Calculations on Mg2RhAu3 (No. 6) with DFT (r2SCAN) yield a stiffness coefficient c44 of 35.3 GPa, a stiffness coefficient c55 of 29.7 GPa, a stiffness coefficient c66 of 23.1 GPa, a stiffness coefficient c15 of -2.4 GPa, a stiffness coefficient c25 of 0.5 GPa and a stiffness coefficient c35 of -2.0 GPa. With DFT (r2SCAN), we obtain for MnPd6Bi (No. 123) a stiffness coefficient c11 of 192 GPa, a stiffness coefficient c12 of 134 GPa, a stiffness coefficient c13 of 133 GPa, a stiffness coefficient c33 of 183 GPa, a stiffness coefficient c44 of 63.0 GPa and a stiffness coefficient c66 of 62.6 GPa. Calculations on B1 aluminum nitride with DFT (r2SCAN) yield a stiffness coefficient c11 of 468 GPa, a stiffness coefficient c12 of 181 GPa and a stiffness coefficient c44 of 339 GPa. With r²SCAN+rVV10, we obtain for CuTiPSe5 (No. 2) a stiffness coefficient c45 of 0.8 GPa, a stiffness coefficient c46 of 0.9 GPa and a stiffness coefficient c56 of 2.7 GPa. Calculations on InMoSbO6 (No. 102) with DFT (r2SCAN) yield a stiffness coefficient c11 of 261 GPa, a stiffness coefficient c12 of 182 GPa, a stiffness coefficient c13 of 157 GPa, a stiffness coefficient c33 of 417 GPa, a stiffness coefficient c44 of 84.5 GPa and a stiffness coefficient c66 of 192 GPa. With r²SCAN+rVV10, we obtain for C4H10CuN12 (No. 14) a stiffness coefficient c44 of 12.1 GPa, a stiffness coefficient c55 of 13.3 GPa, a stiffness coefficient c66 of 13.7 GPa, a stiffness coefficient c15 of 8.1 GPa, a stiffness coefficient c25 of -4.0 GPa and a stiffness coefficient c35 of 5.0 GPa. With DFT (r2SCAN), we obtain for SrSbS3 (No. 62) a stiffness coefficient c11 of 87.3 GPa, a stiffness coefficient c12 of 51.8 GPa, a stiffness coefficient c13 of 40.5 GPa, a stiffness coefficient c22 of 109 GPa, a stiffness coefficient c23 of 27.7 GPa and a stiffness coefficient c33 of 92.2 GPa. With r²SCAN+U, we obtain for CaLaFeTiO6 (No. 7) a stiffness coefficient c46 of -1.0 GPa. Calculations on WNiRhPt (No. 119) with DFT (r2SCAN) yield a stiffness coefficient c11 of 406 GPa, a stiffness coefficient c12 of 250 GPa, a stiffness coefficient c13 of 236 GPa, a stiffness coefficient c33 of 453 GPa, a stiffness coefficient c44 of 164 GPa and a stiffness coefficient c66 of 210 GPa. With DFT (r2SCAN), we obtain for BiTi2TaO8 (No. 12) a stiffness coefficient c46 of 1.8 GPa. With DFT (r2SCAN), we obtain for VNiRu2 (No. 123) a stiffness coefficient c11 of 430 GPa, a stiffness coefficient c12 of 178 GPa, a stiffness coefficient c13 of 243 GPa, a stiffness coefficient c33 of 351 GPa, a stiffness coefficient c44 of 202 GPa and a stiffness coefficient c66 of 170 GPa. With DFT (r2SCAN), we obtain for full-Heusler Co2FeAl a stiffness coefficient c11 of 306 GPa, a stiffness coefficient c12 of 154 GPa and a stiffness coefficient c44 of 164 GPa. Calculations on Cs3KZn2Sn2 (No. 6) with DFT (r2SCAN) yield a stiffness coefficient c11 of 21.1 GPa, a stiffness coefficient c12 of 6.6 GPa, a stiffness coefficient c13 of 11.6 GPa, a stiffness coefficient c22 of 19.3 GPa, a stiffness coefficient c23 of 12.4 GPa and a stiffness coefficient c33 of 18.1 GPa. With DFT (r2SCAN), we obtain for M-yttrium tantalate a stiffness coefficient c11 of 290 GPa, a stiffness coefficient c12 of 84.7 GPa, a stiffness coefficient c13 of 150 GPa, a stiffness coefficient c22 of 243 GPa, a stiffness coefficient c23 of 96.9 GPa and a stiffness coefficient c33 of 295 GPa. With DFT (r2SCAN), we obtain for YPd5Sn (P4/mmm) a stiffness coefficient c11 of 175 GPa, a stiffness coefficient c12 of 110 GPa, a stiffness coefficient c13 of 116 GPa, a stiffness coefficient c33 of 178 GPa, a stiffness coefficient c44 of 63.4 GPa and a stiffness coefficient c66 of 61.2 GPa. With DFT (r2SCAN), we obtain for CuO (P42/mmc) a stiffness coefficient c11 of 268 GPa, a stiffness coefficient c12 of 57.5 GPa, a stiffness coefficient c13 of 129 GPa, a stiffness coefficient c33 of 409 GPa, a stiffness coefficient c44 of 11.1 GPa and a stiffness coefficient c66 of 4.4 GPa.